{"formula": "monoclinic CsGa4O(OH)3F8", "sg": "Cm", "case": "gap: G0W0, wavelength: 589, thickness: 500", "xc": "r2SCAN with independent particles and G0W0's gap, at long wavelengths", "n(0) (IPA)": 1.45, "IPA birefringence Δn(0) in the static limit": 0.016}
{"formula": "Sn12PoS23", "sg": "R3", "case": "gap: HSE06, wavelength: 589, thickness: 500", "xc": "r2SCAN with independent particles and HSE06's gap, at long wavelengths", "n(0) (IPA)": 2.79, "IPA birefringence Δn(0) in the static limit": 0.050}